First-principles data

Crystal  Symmetry  Method  Electronic density of states at the Fermi level N(E_F) [per eV per atom]
monoclinic Co1 Fe7  P2/m  r2SCAN meta-GGA  0.63
orthorhombic P1 Si3 V12  Pmmm  r2SCAN meta-GGA  1.20
double perovskite Ca2NiOsO6  -  r2SCAN+U  0.24
cubic Ag1 Au1 Hf1 Zn1  F-43m  r2SCAN meta-GGA  0.34
hexagonal Ca1 Cu2 Ga3  P6/mmm  r2SCAN meta-GGA  0.24
orthorhombic Ir5 Pd1 W2  Amm2  r2SCAN meta-GGA  0.56
trigonal C2 S2 Sc3 Ti1  P3m1  r2SCAN meta-GGA  0.31
monoclinic Ca2 Pd1 Sb1  P21/m  r2SCAN+rVV10  0.53
tetragonal ordered BaIn0.5Ga3.5  P-4m2  r2SCAN meta-GGA  0.23
tetragonal Ho2 Si4 Ti3  P41212  r2SCAN meta-GGA  0.61
tetragonal Ag2 Mg2 Sr1  I4/mmm  r2SCAN meta-GGA  0.52
orthorhombic Au1 Zn3 Zr2  Fmmm  r2SCAN meta-GGA  0.54
monoclinic Mg8 Pt1 Zn2  C2/m  r2SCAN meta-GGA  0.29
monoclinic O6 Sn1 Sr2 Y1  P21/c  r2SCAN meta-GGA  0.54
SrNp2F11  Ibam  r2SCAN+U  0.41
Mo3CrB4  Imm2  r2SCAN meta-GGA  0.32
monoclinic As6 Mn1 Pd1  C2/m  r2SCAN meta-GGA  0.41
hexagonal C1 Ir1 V2  P63/mmc  r2SCAN meta-GGA  0.62
tetragonal Mn3 Nb2 Sc1  P4/mmm  r2SCAN meta-GGA  0.73
tetragonal Al4 Mg1 Ni15  P4/mmm  r2SCAN meta-GGA  0.51
rhombohedral Al1 Ta3 V8  R3m  r2SCAN meta-GGA  1.04
monoclinic As4 Hf2 Ni1 Pd3 Zr1  Pm  r2SCAN meta-GGA  0.088
orthorhombic Nb1 P2 Rh1  Pnma  r2SCAN meta-GGA  0.37
tetragonal Al2 Ba1 In2  P4/nmm  r2SCAN meta-GGA  0.22
hexagonal Al3 In2 Pd1 Y3  P-62m  r2SCAN meta-GGA  0.28
hexagonal Au1 La3 Mg3 Pd2  P-62m  r2SCAN meta-GGA  0.67
YCuZn3  Cmcm  r2SCAN meta-GGA  0.51
tetragonal Au4 Mn1 Sn1  P4/mmm  r2SCAN meta-GGA  0.30
Hf3ZnC2  P63/mmc  r2SCAN meta-GGA  0.27
orthorhombic Cr1 Ge1 V6  Amm2  r2SCAN meta-GGA  1.01
CaPt3Ga4  P4/mmm  r2SCAN meta-GGA  0.42
orthorhombic B4 Ca2 Ir5  Fmmm  r2SCAN meta-GGA  0.36